First-principles data

Crystal  Space group  Method  Remark  Result
chalcopyrite Sb2SiZn  -  r2SCAN meta-GGA  signs depend on the cell's orientation  second-order NLO tensor element d14 209 pm/V
C6H12Cl2GeSe2  No. 36  r2SCAN meta-GGA  signs depend on the cell's orientation  second-order NLO tensor element d33 1.70 pm/V; second-order NLO tensor element d31 -1.20 pm/V; second-order NLO tensor element d32 -0.38 pm/V